monoclinic K2Na2ThSe4 [C2/m, monoclinic] | r²SCAN+rVV10 shifted to the HSE06 gap | long-wavelength refractive index 2.06 | electronic part of the relative permittivity (εel) 4.24 | index of refraction at 589 nm 2.19 | static electronic birefringence 0.118 | double refraction for 589 nm light 0.157 | Abbe number (νd) 11
Cs2PuB2O7 [C2/c] | r²SCAN+U | average volume per atom 17.4 Å3/atom